DFT results

We ran r²SCAN on germanium(IV) sulfide (I4̄2d, No. 122) and found that its reflectance at 58.4 nm by TDDFT is 8.9 %, its reflectance at 30.4 nm by TDDFT is 0.19 %, its depth of absorption at 58.4 nm by TDDFT is 22.8 nm and its depth of absorption at 30.4 nm by TDDFT is 133.6 nm.